DFT (r2SCAN) predicts that Ca$_3$YIn$_{12}$ [P4/mmm] has an E_above_hull of 25 meV atom⁻¹, a cohesive energy (E$_{coh}$) of 2.89 eV atom⁻¹, a density of states at the Fermi level of 0.41 per eV per atom, a γ$_{band}$ of 15.5 mJ/(mol K²) and a density of 6.50 g/cm^3.
r²SCAN+rVV10 predicts that Ba2SnSbTe5 [Cmc21] has an E_above_hull of 33 meV atom⁻¹, a cohesive energy (E$_{coh}$) of 3.60 eV atom⁻¹, a density of states at the Fermi level of 0.24 per eV per atom, a γ$_{band}$ of 5.13 mJ/(mol K²), a density of 5.79 g/cm^3 and a formation energy with SOC of -1.015 eV atom⁻¹.
DFT (r2SCAN) gives HoAu$_2$In [Fm$\bar{3}$m] (remark: 4f levels left out) an E_above_hull of 0.0 meV atom⁻¹, a density of states at the Fermi level of 0.38 per eV per atom, a γ$_{band}$ of 3.60 mJ/(mol K²), a density of 13.54 g/cm^3 and a formation energy with SOC of -0.790 eV atom⁻¹.
DFT (r2SCAN) predicts that Fe$_3$Pt$_6$Cu [P2$_1$/m] has an E_above_hull of 39 meV atom⁻¹, a cohesive energy (E$_{coh}$) of 5.48 eV atom⁻¹, a density of states at the Fermi level of 0.61 per eV per atom, a γ$_{band}$ of 14.5 mJ/(mol K²), a density of 16.4 g/cm^3 and a formation energy with SOC of -0.262 eV atom⁻¹.
DFT (r2SCAN) predicts that Sr$_2$Pd$_3$Ge [R$\bar{3}$m] has an E_above_hull of 38 meV atom⁻¹, a cohesive energy (E$_{coh}$) of 3.99 eV atom⁻¹, a density of states at the Fermi level of 0.43 per eV per atom, a γ$_{band}$ of 6.00 mJ/(mol K²) and a density of 7.71 g/cm^3.
DFT (r2SCAN) gives GdRh$_3$Si$_2$ [P6/mmm] an E_above_hull of 51 meV atom⁻¹, a cohesive energy (E$_{coh}$) of 6.01 eV atom⁻¹, a density of states at the Fermi level of 0.24 per eV per atom, a γ$_{band}$ of 3.42 mJ/(mol K²) and a density of 9.04 g/cm^3.
DFT (r2SCAN) predicts that Sm3Ru2Ge4 [C2/m] has an E_above_hull of 19 meV atom⁻¹, a density of states at the Fermi level of 0.43 per eV per atom, a γ$_{band}$ of 9.09 mJ/(mol K²) and a density of 8.45 g/cm^3.
DFT (r2SCAN) gives Sr$_3$Zn$_4$Al$_2$ [C2/m] an E_above_hull of 19 meV atom⁻¹, a cohesive energy (E$_{coh}$) of 2.31 eV atom⁻¹, a density of states at the Fermi level of 0.51 per eV per atom, a γ$_{band}$ of 10.89 mJ/(mol K²) and a density of 4.27 g/cm^3.